Computed values

When LaZn2Ge2 [I4/mmm] is calculated with r2SCAN (remark: metallic, and in good metals electrons carry most of the heat), the bulk over shear modulus is 2.93, the longitudinal sound speed is 4.07 km/s, the transverse sound speed is 1.97 km/s, the mean sound speed is 2.22 km/s, the Debye temperature is 244 K and the minimum lattice thermal conductivity is 0.61 W/(m K).